| Crystal | Symmetry | Method | Remark | Result |
|---|---|---|---|---|
| NbPdGe | #189 | HSE03 | - | volume of the unit cell (Z = 3) 141.8 Å³ |
| Ba$_2$O | #129 | HSE | - | volume of the unit cell 250.7 Å³; number of atoms in the cell 6 |
| NbW$_2$Mo | #47 | r²SCAN | - | volume of the unit cell (4 atoms) 65.07 Å³ |
| alpha-lead(II) oxide | - | rVV10 | - | volume of the unit cell (Z = 2) 76.94 Å³ |
| Sn$_3$Ge$_5$S$_3$Se$_5$ | #6 | rev-vdW-DF2 | - | volume of the unit cell 384.3 Å³; number of formula units Z 1; volume per atom 24.02 Å³ |
| AuAlSe$_2$ | #122 | PET-MAD-S 1.6 (machine-learned potential) | - | volume of the unit cell (16 atoms) 385.6 Å³; volume per atom 24.10 Å³ |
| Cu$_2$HfTe$_3$ | #44 | GGA-PBEsol | - | volume of the unit cell (12 atoms) 331.3 Å³; volume per atom 27.61 Å³ |
| TaRu$_3$Al$_2$ | #65 | HSE | - | volume of the unit cell (12 atoms) 167.8 Å³ |
| NiV2F12 | P-1 | r²SCAN+U+rVV10 | - | volume of the unit cell 177.6 Å³; number of atoms in the cell 15 |
| In6TeSe2S3 | Cm | SevenNet-l3i5+D3(BJ) (machine-learned potential) | - | volume of the unit cell (Z = 2) 699.9 Å³ |
| In4SeS | Pm | PET-MAD-S 1.6 (machine-learned potential) | - | volume of the unit cell 155.3 Å³; number of formula units Z 1 |
| ordered Al$_{0.25}$In$_{0.75}$N | #221 | PET-OMat-S (machine-learned potential) | - | volume of the unit cell (8 atoms) 96.81 Å³ |
| Si$_2$CGe | #115 | LAK | - | volume of the unit cell 124.2 Å³; number of formula units Z 2 |
| KW2N4 | Pmm2 | r²SCAN | - | volume of the unit cell (14 atoms) 208.5 Å³ |
| CoCuNiSi$_3$ | #160 | r²SCAN | - | volume of the unit cell (hexagonal axes) 231.5 Å³; number of formula units Z 3 |
| Rb$_3$IrO$_6$ | #128 | r²SCAN | - | volume of the unit cell 370.0 Å³; number of formula units Z 2 |
| ZrAuF$_6$ | #225 | r²SCAN | doubtful | volume of the unit cell 618.5 Å³; number of atoms in the cell 32 |
| Cs3C8 | R-3m | r²SCAN | - | volume of the unit cell (hexagonal axes, 33 atoms) 1007 Å³ |
| YFe$_2$O$_4$ | #166 | r²SCAN+rVV10 | - | volume of the unit cell (hexagonal axes) 257.2 Å³; number of atoms in the cell 21 |
| RbKPtC2 | P-3m1 | r²SCAN+rVV10 | - | volume of the unit cell 245.0 Å³; number of atoms in the cell 10 |
| NaFe4Sb12 | P4/mmm | r²SCAN | - | volume of the unit cell 462.6 Å³; number of atoms in the cell 17 |
| MgPd2Zn | Fm-3m | PET-OMAD-S (machine-learned potential) | - | volume of the unit cell 231.5 Å³; number of formula units Z 4; volume per atom 14.47 Å³ |
| WCo$_4$Al$_3$ | #139 | TM | - | volume of the unit cell (16 atoms) 191.2 Å³ |
| Au$_2$ZnGe | #225 | SOGGA | - | volume of the unit cell 262.5 Å³; number of formula units Z 4 |
| Ga$_8$N$_2$AsP$_3$Sb$_2$ | #5 | GGA-PBEsol | - | volume of the unit cell 618.9 Å³; number of atoms in the cell 32 |
| Be$_2$SiC$_2$ | #186 | GGA-PBE | - | volume of the unit cell (10 atoms) 84.90 Å³; volume per atom 8.490 Å³ |
| hcp rhenium | - | vdW-DF3-opt2 | - | volume of the unit cell (2 atoms) 29.50 Å³ |
| Mn$_2$Ga$_2$S$_5$ | #164 | r²SCAN | - | volume of the unit cell (9 atoms) 182.6 Å³ |
| LiNd$_3$CuHf(SO$_4$)$_4$(TeO$_3$)$_4$ | #1 | HSE | - | volume of the unit cell 584.2 Å³; number of formula units Z 1; volume per atom 13.91 Å³ |
| SrSn$_4$ | #139 | r²SCAN | - | volume of the unit cell 315.6 Å³; number of formula units Z 2 |
| SrLaPd$_4$As$_4$ | #12 | SevenNet-l3i5 (machine-learned potential) | - | volume of the unit cell (20 atoms) 404.6 Å³ |
| AgCu$_2$ | #164 | GGA-PBEsol | - | volume of the unit cell 40.17 Å³; number of formula units Z 1 |